First-principles data

1. cubic iridium rhodium copper silicide IrRhCuSi in No. 216: RPA@r²SCAN enthalpy of formation -0.44 eV/atom
2. RbCeF4 in Pnma: r²SCAN+U enthalpy of formation -4.00 eV/atom
3. CaScAu2 in P4/mmm: r2SCAN enthalpy of formation -0.84 eV/atom
4. monoclinic BaGeV2O8 in No. 12: r2SCAN enthalpy of formation -2.59 eV/atom
5. tetragonal Cs2NaAlBr5F in No. 107: LDA enthalpy of formation -2.12 eV/atom
6. tetragonal V2FeNi intermetallic in No. 123: r2SCAN enthalpy of formation -0.04 eV/atom
7. tetragonal AgSc3As2Te2 in No. 115: PBEsol enthalpy of formation -0.74 eV/atom
8. hexagonal HfRhGa intermetallic in No. 189: r2SCAN enthalpy of formation -0.88 eV/atom
9. Ga2Si in P63/mmc: r2SCAN enthalpy of formation 0.20 eV/atom
10. triclinic C10H5ClF2N2OS in No. 2: r²SCAN+D3(BJ) enthalpy of formation -0.31 eV/atom
11. Na3Ag3Sb2 in R-3m: r²SCAN+rVV10 enthalpy of formation -0.30 eV/atom
12. Zn2ZrO4 in Fd-3m: PBEsol enthalpy of formation -2.20 eV/atom
13. YZn2MoO6 in I41/acd: r2SCAN enthalpy of formation -2.31 eV/atom
14. monoclinic LaPdCuSn2 intermetallic in No. 11: AM05 (remark: doubtful: it includes the strain energy of another functional's geometry) enthalpy of formation -0.62 eV/atom
15. rhombohedral strontium palladium chloride SrPdCl6 in No. 148: r2SCAN enthalpy of formation -1.35 eV/atom
16. TiCu2Al in P4/mmm: SevenNet-l3i5 (machine-learned potential) enthalpy of formation -0.22 eV/atom
17. orthorhombic Al3PAs2 in No. 44: rev-vdW-DF2 (remark: doubtful: it includes the strain energy of another functional's geometry) enthalpy of formation -0.55 eV/atom
18. hexagonal Ti4C2SbAs in No. 187: r2SCAN enthalpy of formation -0.90 eV/atom
19. tetragonal ordered Ba0.5Sr0.5Pd2Si2 in No. 123: r2SCAN enthalpy of formation -0.72 eV/atom
20. cubic ZrNi4Au intermetallic in No. 216: PBEsol enthalpy of formation -0.48 eV/atom
21. Ti2Te in I4/mmm: r2SCAN enthalpy of formation -0.45 eV/atom
22. rhombohedral NaBiSeS in No. 160: r²SCAN+rVV10 enthalpy of formation -0.87 eV/atom
23. cubic TaVMn4 intermetallic in No. 216: r2SCAN enthalpy of formation 0.02 eV/atom
24. cubic palladium silver boride Pd6Ag2B in No. 225: PBEsol enthalpy of formation -0.18 eV/atom